TiNb2Ge in Cmcm, #63 by PBEsol+DMFT -> electronic specific heat coefficient Cel/T 8.180 mJ/(mol K²)